First-principles data

Compound; Space group; Case; Functional; Remark; Highest stable charge state q_max [e]
ZnTe; F-43m; Al on Zn's site next to Cl on Te's site; hybrid DFT (HSE06); "Al_Zn–Cl_Te can rearrange into a lower defect; shallow levels aren't counted"; 2